First-principles data

[r2SCAN shifted to the HSE06 gap] Rb3CrH6 in Fm-3m: static index of refraction (electronic only) = 1.68, electronic part of the relative permittivity (εel) = 2.81, real refractive index (589 nm) = 1.71, Vd = 32, threshold energy for direct absorption of 1 per micrometer = 5.07 eV, calculated E_onset − Eg = 0.22 eV
[r2SCAN shifted to the HSE06 gap] Mg2SnGeP4 in I-4: static index of refraction (electronic only) = 2.86, electronic part of the relative permittivity (εel) = 8.16, real refractive index (589 nm) = 3.23, birefringence in the long-wavelength limit = 0.047, birefringence Δn at 589 nm = 0.095, threshold energy for direct absorption of 1 per micrometer = 2.49 eV
[r2SCAN+rVV10 shifted to the HSE06 gap] Ba2MgUS6 in P21/c: static index of refraction (electronic only) = 2.51, electronic part of the relative permittivity (εel) = 6.29, real refractive index (589 nm) = 2.83, birefringence in the long-wavelength limit = 0.015, birefringence Δn at 589 nm = 0.029, threshold energy for direct absorption of 1 per micrometer = 2.48 eV
[r2SCAN+U shifted to the HSE06 gap] La3Cr2AmV2O12 in P2: static index of refraction (electronic only) = 2.31, electronic part of the relative permittivity (εel) = 5.32, real refractive index (589 nm) = 2.37, birefringence in the long-wavelength limit = 0.122, birefringence Δn at 589 nm = 0.629, threshold energy for direct absorption of 1 per micrometer = 1.99 eV
[r2SCAN shifted to the HSE06 gap] Y3IrO7 in Cmcm: static index of refraction (electronic only) = 2.34, electronic part of the relative permittivity (εel) = 5.46, real refractive index (589 nm) = 2.40, birefringence in the long-wavelength limit = 0.052, birefringence Δn at 589 nm = 0.406, threshold energy for direct absorption of 1 per micrometer = 1.74 eV
[r2SCAN shifted to the HSE06 gap] RbGa3P6O20 in C222_1: static index of refraction (electronic only) = 1.58, electronic part of the relative permittivity (εel) = 2.48, real refractive index (589 nm) = 1.59, birefringence in the long-wavelength limit = 0.006, birefringence Δn at 589 nm = 0.006, Vd = 82
[r2SCAN shifted to the HSE06 gap with spin–orbit coupling] HgInGaTe4 in I-4: static index of refraction (electronic only) = 3.14, electronic part of the relative permittivity (εel) = 9.84, real refractive index (589 nm) = 3.92, birefringence in the long-wavelength limit = 0.077, birefringence Δn at 589 nm = 0.052, threshold energy for direct absorption of 1 per micrometer = 1.29 eV
[r2SCAN shifted to the HSE06 gap] ZnAl4O7 in C2/c: static index of refraction (electronic only) = 1.64, electronic part of the relative permittivity (εel) = 2.68, real refractive index (589 nm) = 1.65, birefringence in the long-wavelength limit = 0.024, birefringence Δn at 589 nm = 0.025, Vd = 65
[r2SCAN+rVV10 shifted to the HSE06 gap] YCuTe2 in P3m1: static index of refraction (electronic only) = 3.16, electronic part of the relative permittivity (εel) = 9.99, real refractive index (589 nm) = 4.51, birefringence in the long-wavelength limit = 0.008, birefringence Δn at 589 nm = 0.541, threshold energy for direct absorption of 1 per micrometer = 2.10 eV
[r2SCAN+rVV10 shifted to the HSE06 gap] C6H11Cl2N3O10 in P-1: static index of refraction (electronic only) = 1.65, electronic part of the relative permittivity (εel) = 2.73, real refractive index (589 nm) = 1.68, birefringence in the long-wavelength limit = 0.195, birefringence Δn at 589 nm = 0.216, Vd = 37
[r2SCAN+rVV10 shifted to the HSE06 gap] Tl2NbBr4F2 in I4/mmm: static index of refraction (electronic only) = 2.09, electronic part of the relative permittivity (εel) = 4.35, real refractive index (589 nm) = 2.17, birefringence in the long-wavelength limit = 0.085, birefringence Δn at 589 nm = 0.111, threshold energy for direct absorption of 1 per micrometer = 2.72 eV
[r2SCAN shifted to the HSE06 gap] Cs3LiIrO4 in C2/c: static index of refraction (electronic only) = 1.95, electronic part of the relative permittivity (εel) = 3.81, real refractive index (589 nm) = 2.03, birefringence in the long-wavelength limit = 0.118, birefringence Δn at 589 nm = 0.160, threshold energy for direct absorption of 1 per micrometer = 2.57 eV